DFT results

Crystal  Space group  Case  Functional  Result
Li4FeRhO6 (lithium iron rhodium oxide)  C2  -  r²SCAN+U  formation energy relative to the convex hull 5 meV per atom; DOS at EF 0.14 per eV per atom; band-structure Sommerfeld coefficient γ_band 4.1 mJ/(mol K²); density 4.47 g/cm3
ordered Hg0.5Cd0.5Te0.5Se0.5  R3m  element: Hg  r²SCAN+rVV10, harmonic, at constant volume  Cv (r2SCAN, harmonic, T = 298 K) 48.6 J/(mol K)
CaY2P (calcium yttrium phosphide)  R-3m  -  r²SCAN+rVV10  formation energy relative to the convex hull 68 meV per atom; crystal binding energy relative to isolated atoms 4.49 eV/atom; DOS at EF 0.71 per eV per atom; band-structure Sommerfeld coefficient γ_band 6.64 mJ/(mol K²); density 3.27 g/cm3
Ca6IrTe2 (calcium iridium telluride)  P-62m  -  r²SCAN+rVV10  formation energy relative to the convex hull 87 meV per atom; crystal binding energy relative to isolated atoms 3.78 eV/atom; DOS at EF 0.27 per eV per atom; band-structure Sommerfeld coefficient γ_band 5.67 mJ/(mol K²); density 4.33 g/cm3; DFT+SOC formation energy -0.894 eV/atom